Computed values

Crystal  Symmetry  Case  Theory  Remark  Result
monoclinic CuAl (11-2)/cubic boron nitride (110) interface  -  -  r2SCAN+rVV10 with HSE06 band edges  this method failed a lab check: a barrier's change between two metals on one substrate  n-SBH 2.79 eV; p-SBH 3.00 eV
ceria (cerium(IV) oxide)  No. 225  molybdenum at an interstitial site (Moᵢ)  DD-RSH-CAM  -  FWHM at 300 K of the luminescence from electron capture by a centre of charge +3 0.44 eV
modderite (cobalt arsenide)  -  (011) face  DFT (r2SCAN)  -  E_surf 1.0 J m-2
Cu6GaGe  P-6m2  -  DFT (r2SCAN)  -  mean atomic volume 12 A^3/atom
Sc₂FeZn₄Ge₂  No. 139  spins ferromagnetic  DFT (r2SCAN)  -  net magnetization 0.2 Bohr magnetons per atom
Ag₂Zn₅Ga₅  No. 12  -  DFT (r2SCAN)  -  small-sphere absorption in water over the 400–700 nm range 6.2 μm²/μm³; small-sphere absorption in water over the 700–1350 nm range 1.7 μm²/μm³
NbP (niobium phosphide)  No. 109  single titanium impurity atom  DFT (r2SCAN)  it replaces Nb; with a chemical potential of -2.11 eV for the replaced atom  E_sol relative to the pure solute element -2.08 eV
WPtAu  No. 107  -  MACE-MPA-0 (machine-learned potential)  -  elastic stiffness c44 68.40 GPa; ν_VRH 0.358; polycrystalline longitudinal sound velocity 3.878 km/s; v_t (polycrystal) 1.823 km/s; Debye temperature from elastic constants 241.3 K
2H-molybdenum(IV) sulfide  -  rhenium on the molybdenum site (Re_Mo)  hybrid DFT (HSE06)  the donor level of Re_Mo is probably too deep; shallow levels aren't counted  highest stable charge state 1 e; most negative stable charge state 0 e
La₂MgGeO₆  No. 148  -  r2SCAN + SOC  -  spin splitting ΔE_VB 0.00 meV; valence-band spin-splitting constant 0.00 eV Å; spin-splitting energy ΔE (CB) 0.00 meV; coefficient α of the linear-in-k spin splitting in the conduction band 0.00 eV Å
Cu₂Au₆Al  No. 69  -  DFT (r2SCAN)  -  reflectivity (450 nm) 51 %; reflectivity (550 nm) 61 %; reflectivity (633 nm) 82 %; reflectivity (650 nm) 84 %
InBi₃  No. 21  -  r2SCAN+rVV10  -  real part of the dielectric function at 633 nm -28; ε″(633 nm) 16